First-principles data

When monoclinic Ag1 Hg2 In1 S1 Se3 (Cm, #8) is calculated with DFT (r2SCAN), the unit-cell volume (16 atoms) is 446.7 Å³.
We ran r2SCAN+rVV10 on ZnGa2SiS6 (P2) and found that its unit-cell volume (Z = 8) is 1664 Å³.
We ran DFT (r2SCAN) on NaCl-type yttrium monoantimonide and found that its unit-cell volume is 239.7 Å³ and its number of formula units Z is 4.
We ran MS2 on antifluorite dimagnesium silicide and found that its unit-cell volume (12 atoms) is 251.5 Å³.